Simulation summary

Formula & Symmetry & Theory & ⟨q_Bader⟩(V) [e] & ⟨q_Bader⟩(P) [e] & ⟨q_Bader⟩(O) [e] & ⟨q_Bader⟩(F) [e] \\
\hline
triclinic V(PO4)F & P-1, triclinic & r2SCAN+U & 2.34 & 3.90 & -1.42 & -0.57 \\